Simulation summary

r2SCAN run on Ag3TaI2F6 (C2/m) finished: occupation n_2p per F atom = 5.5, normalized first moment of the occupied F 2p projected density of states about the VBM = -4.83 eV
r2SCAN run on BiGaO3 (Pmc2_1) finished: B/G = 1.82, compressional wave velocity = 4.62 km/s, shear sound velocity = 2.60 km/s, average sound velocity = 2.90 km/s, Debye temperature θ_D = 368 K, minimum lattice thermal conductivity = 1.0 W/m-K
HSE06 run on GaAlF6 (R-3), Mg atom occupying an Al lattice site (MgAl) (remark: further charges may be stable) finished: E(1−/0) - E_VBM = 1.23 eV, E_CBM - E(1−/0) = 7.70 eV
r2SCAN run on SrNi4Ga8 (I4/mmm) finished: imaginary dielectric function ε_2 (interband only) at 3 eV = 17, imaginary dielectric function ε_2 (interband only) at 5 eV = 11